We ran r²SCAN+rVV10 on C8H8Br2O6 in P21/c and found that its electrons per atom (filled shells, Br 4p) is 5.0 and its band centre from the valence band top (filled shells, Br 4p) is -2.07 eV.

We ran r²SCAN+rVV10 on amorphous 59Ta2O5–41Al2O3 (mol%) (remark: a learned potential made the glass) and found that its Cahill-Pohl minimum thermal conductivity at 300 K is 0.87 W/(m K), its Cahill-Pohl minimum thermal conductivity at high temperature is 0.95 W/(m K), its longitudinal speed of sound is 4.42 km/s and its transverse speed of sound is 2.52 km/s.

We ran DFT-r2SCAN on antiperovskite Lu3InN in Pm-3m and found that its bulk modulus is 104 GPa.

We ran DFT-PBEsol on a (100)-oriented Sc3Si surface in Pnma, no. 62 (10.7 Å film) and found that its density of states within about 0.2 eV of the Fermi level is 1.388 states/eV per atom.

When MgP2O6 in C2/m, no. 12 is calculated with RPA@r²SCAN, the formation energy is -2.34 eV per atom.

When Lu5Y3O12 in I212121, no. 24 (at 600 K) is calculated with DFT-r2SCAN, the lattice thermal conductivity is 5.3 W/(m K), the isotopically pure lattice thermal conductivity is 5.3 W/(m K), the lattice thermal conductivity in 100 nm grains is 3.3 W/(m K), the lattice thermal diffusivity is 1.9 mm²/s, the isochoric heat capacity is 2.74 MJ/(m³ K) and the heat capacity weighted anharmonic linewidth percent of frequency is 3.1.

We ran r²SCAN+rVV10 on MgPtTe in F-43m (remark: with spin-orbit coupling) and found that its energy above competing phases is 89 meV/atom.

We ran DFT (LDA) on ordered YIn0.5Al0.5 in Amm2, no. 38 (on the lattice of Y2InSn) and found that its density of states within about 0.2 eV of the Fermi level is 0.930 states/eV per atom.

When cubic BaSnO3(110) covered by monoclinic Nb2Se(100) is calculated with r²SCAN+rVV10 (remark: this method failed a lab check: work of separation), the work of separation is 2.04 J/m².

We ran r²SCAN+U on Li3MnSbO6 in C2, no. 5 and found that its field gradient Vzz (Mn) is 1.27 ×10²¹ V/m², its field gradient's asymmetry (Mn) is 0.12, its quadrupole coupling size (Mn) is 10.1 MHz, its highest NQR line (Mn) is 3.02 MHz, its field gradient Vzz (Sb) is 6.69 ×10²¹ V/m² and its field gradient's asymmetry (Sb) is 0.71.

We ran DFT-r2SCAN on Ba2IrCuAl4 in Amm2, no. 38 and found that its elastic constant (C11) is 110 GPa, its elastic constant (C12) is 37.1 GPa, its elastic constant (C13) is 32.7 GPa, its elastic constant (C22) is 129 GPa, its elastic constant (C23) is 25.8 GPa and its elastic constant (C33) is 79.5 GPa.

When rocksalt BaO is calculated with SCAN, the TO phonon at Γ is 102 cm⁻¹. Measurements on BaO (Fm-3m) find a zone-centre TO phonon of 146 cm⁻¹.

We ran DFT-r2SCAN on Sc6Pd5Cu in Immm, no. 71 and found that its states at the Fermi level is 0.66 per eV per atom.

When YbBO2(OH) in P21/c is calculated with DFT-r2SCAN, the states at the Fermi level is 0.096 per eV per atom.

We ran r²SCAN + SOC on theta-TaN in P-6m2 (remark: The undoped crystal's own electrons and holes change the coefficient by 10 μV/K or more up to 10¹⁹ per cm³ at 300 K, up to 10²⁰ at 600 K and up to 10²⁰ at 900 K, and the second set's often at heavier doping and lower temperature too. Those values hang on the overlap, and on giving electrons and holes the same relaxation time. r2SCAN can close a real gap. HSE06 gives these bands no gap) and found that its undoped conductivity over relaxation time (300 K) is 6.3 ×10¹⁸ per Ω m s, its undoped conductivity over relaxation time (600 K) is 9.9 ×10¹⁸ per Ω m s and its undoped conductivity over relaxation time (900 K) is 14 ×10¹⁸ per Ω m s.

When holes in monoclinic Ga2S3 in Cc is calculated with r²SCAN + SOC, the Seebeck coefficient at 600 K (doping 1e+18 per cm³) is 705 μV/K, the Seebeck coefficient at 600 K (doping 1e+19 per cm³) is 507 μV/K, the Seebeck coefficient at 600 K (doping 1e+20 per cm³) is 311 μV/K and the Seebeck coefficient at 600 K (doping 1e+21 per cm³) is 130 μV/K.